r2SCAN meta-GGA gives La1 Rh1 Y2 (Cmcm) a Drude plasma energy ħΩ_p of 2.41 eV, an RMS Fermi velocity of 2.38 ×10⁵ m/s, an interconnect figure of merit ρλ of 22.2 ×10⁻¹⁶ Ω m², a minimum plasma frequency of 1.98 eV, a maximum plasma frequency of 2.80 eV and a resistivity–mean free path product along the best axis of 16.8 ×10⁻¹⁶ Ω m².
r2SCAN meta-GGA predicts that B1 Rh4 Sr1 (P6/mmm) has a Drude plasma energy ħΩ_p of 3.82 eV, an RMS Fermi velocity of 2.95 ×10⁵ m/s, an interconnect figure of merit ρλ of 11.0 ×10⁻¹⁶ Ω m², a minimum plasma frequency of 3.73 eV, a maximum plasma frequency of 3.97 eV and a resistivity–mean free path product along the best axis of 9.08 ×10⁻¹⁶ Ω m².
r2SCAN meta-GGA predicts that tr6-CaGe2 has a Drude plasma energy ħΩ_p of 1.47 eV, an RMS Fermi velocity of 3.99 ×10⁵ m/s, an interconnect figure of merit ρλ of 105 ×10⁻¹⁶ Ω m², a minimum plasma frequency of 1.33 eV, a maximum plasma frequency of 1.53 eV and a resistivity–mean free path product along the best axis of 93.6 ×10⁻¹⁶ Ω m².
r2SCAN meta-GGA predicts that La5Ru3Ga2 (I213) has a Drude plasma energy ħΩ_p of 1.95 eV, an RMS Fermi velocity of 2.24 ×10⁵ m/s and an interconnect figure of merit ρλ of 30.6 ×10⁻¹⁶ Ω m².
r2SCAN meta-GGA predicts that Ag4 F1 Se1 (P21/m) has a Drude plasma energy ħΩ_p of 2.38 eV, an RMS Fermi velocity of 4.04 ×10⁵ m/s, an interconnect figure of merit ρλ of 38.5 ×10⁻¹⁶ Ω m², a minimum plasma frequency of 1.60 eV, a maximum plasma frequency of 2.73 eV and a resistivity–mean free path product along the best axis of 27.1 ×10⁻¹⁶ Ω m².
r2SCAN meta-GGA predicts that Ba1 Mg1 Pt2 Sn1 (I-4m2) has a Drude plasma energy ħΩ_p of 4.74 eV, an RMS Fermi velocity of 6.37 ×10⁵ m/s, an interconnect figure of merit ρλ of 14.3 ×10⁻¹⁶ Ω m², a minimum plasma frequency of 3.88 eV, a maximum plasma frequency of 5.11 eV and a resistivity–mean free path product along the best axis of 11.9 ×10⁻¹⁶ Ω m².
r2SCAN meta-GGA predicts that Co1 Si1 Y2 (P21/m) has a Drude plasma energy ħΩ_p of 1.87 eV, an RMS Fermi velocity of 2.45 ×10⁵ m/s, an interconnect figure of merit ρλ of 35.7 ×10⁻¹⁶ Ω m², a minimum plasma frequency of 1.36 eV, a maximum plasma frequency of 2.26 eV and a resistivity–mean free path product along the best axis of 25.4 ×10⁻¹⁶ Ω m².
r2SCAN meta-GGA gives B3 Ni1 W3 (Cmcm) a Drude plasma energy ħΩ_p of 4.20 eV, an RMS Fermi velocity of 4.98 ×10⁵ m/s, an interconnect figure of merit ρλ of 14.9 ×10⁻¹⁶ Ω m², a minimum plasma frequency of 3.86 eV, a maximum plasma frequency of 4.39 eV and a resistivity–mean free path product along the best axis of 13.4 ×10⁻¹⁶ Ω m².
r2SCAN meta-GGA predicts that Ga1 Hf2 Ni6 (P-3m1) has a Drude plasma energy ħΩ_p of 3.45 eV, an RMS Fermi velocity of 3.52 ×10⁵ m/s, an interconnect figure of merit ρλ of 16.0 ×10⁻¹⁶ Ω m², a minimum plasma frequency of 3.04 eV, a maximum plasma frequency of 4.15 eV and a resistivity–mean free path product along the best axis of 12.2 ×10⁻¹⁶ Ω m².
r2SCAN meta-GGA predicts that Fe5 Mn1 (Cm) has a Drude plasma energy ħΩ_p of 6.00 eV, an RMS Fermi velocity of 5.11 ×10⁵ m/s, an interconnect figure of merit ρλ of 9.56 ×10⁻¹⁶ Ω m², a minimum plasma frequency of 5.60 eV, a maximum plasma frequency of 6.48 eV and a resistivity–mean free path product along the best axis of 7.75 ×10⁻¹⁶ Ω m².
r2SCAN meta-GGA gives Rh1 Zn3 (Pm-3m) a Drude plasma energy ħΩ_p of 6.79 eV, an RMS Fermi velocity of 7.11 ×10⁵ m/s and an interconnect figure of merit ρλ of 7.84 ×10⁻¹⁶ Ω m².
r2SCAN meta-GGA gives Fe3 Pt5 (Cmmm) a Drude plasma energy ħΩ_p of 2.93 eV, an RMS Fermi velocity of 3.39 ×10⁵ m/s, an interconnect figure of merit ρλ of 21.5 ×10⁻¹⁶ Ω m², a minimum plasma frequency of 2.76 eV, a maximum plasma frequency of 3.11 eV and a resistivity–mean free path product along the best axis of 18.7 ×10⁻¹⁶ Ω m².
r2SCAN meta-GGA predicts that Ni2 Pt1 Si2 (P4/mbm) has a Drude plasma energy ħΩ_p of 2.75 eV, an RMS Fermi velocity of 5.17 ×10⁵ m/s, an interconnect figure of merit ρλ of 35.6 ×10⁻¹⁶ Ω m², a minimum plasma frequency of 2.62 eV, a maximum plasma frequency of 2.81 eV and a resistivity–mean free path product along the best axis of 34.4 ×10⁻¹⁶ Ω m².
r2SCAN meta-GGA predicts that YMg4Ir (Pmma) has a Drude plasma energy ħΩ_p of 3.59 eV, an RMS Fermi velocity of 4.53 ×10⁵ m/s, an interconnect figure of merit ρλ of 19.1 ×10⁻¹⁶ Ω m², a minimum plasma frequency of 2.42 eV, a maximum plasma frequency of 4.32 eV and a resistivity–mean free path product along the best axis of 13.3 ×10⁻¹⁶ Ω m².
r2SCAN meta-GGA gives Ag2 Pd3 Pt1 (P21/m) a Drude plasma energy ħΩ_p of 4.64 eV, an RMS Fermi velocity of 3.65 ×10⁵ m/s, an interconnect figure of merit ρλ of 9.89 ×10⁻¹⁶ Ω m², a minimum plasma frequency of 3.60 eV, a maximum plasma frequency of 5.76 eV and a resistivity–mean free path product along the best axis of 6.21 ×10⁻¹⁶ Ω m².
r2SCAN meta-GGA predicts that YPd3In2 (P-3m1) has a Drude plasma energy ħΩ_p of 5.00 eV, an RMS Fermi velocity of 6.46 ×10⁵ m/s, an interconnect figure of merit ρλ of 13.5 ×10⁻¹⁶ Ω m², a minimum plasma frequency of 3.99 eV, a maximum plasma frequency of 5.43 eV and a resistivity–mean free path product along the best axis of 11.6 ×10⁻¹⁶ Ω m².